trigonal rubidium magnesium chromium bromide RbMgCrBr6 [P312, No. 149]
functional: DFT (LDA)
net magnetization: 0.33 μB per atom

orthorhombic cesium sodium tin phosphide Cs3Na2SnP3 [Cmce, No. 64]
functional: r2SCAN+rVV10
mean force-constant self-term for Cs: 28 N/m
mean force-constant self-term for Na: 41 N/m
mean force-constant self-term for Sn: 157 N/m
mean force-constant self-term for P: 84 N/m

(11-20)-oriented rhombohedral Ge6SiC surface [R3m, No. 160], 9.5 Å thick film
functional: r2SCAN+SOC
remark: doubtful: the gap is so narrow that the bands may be crossed or inverted
computed band gap Eg: 0.05 eV

tetragonal yttrium gold germanide YAu2Ge2 [I4/mmm, No. 139]
functional: DFT-r2SCAN
lowest ω_opt(Γ) (< 0 if imaginary): 15.69 cm-1